Calculated properties

With HSE06, we obtain for the (0001) Na3As-type Li3P surface (Li termination above LiP, from the bulk band edges) a surface electron affinity χ of 2.00 eV.

Calculations on an isolated sheet of GeSiS3 (#14) (2 layers thick) with HSE06 yield a surface electron affinity χ of 3.28 eV.

Calculations on the (100) surface of Ba2Ge (Pnma) (ending in Ba over Ba and 2 Ge, from the bulk band edges) with HSE06 (remark: The ionisation energy lies outside the usual range, so it may be wrong) yield a surface electron affinity χ of 1.55 eV.

With r2SCAN, we obtain for the (0001) Ba3(BO3)As surface (#194) (half a plane of As termination above Ba, from the bulk band edges) a surface electron affinity χ of 2.74 eV.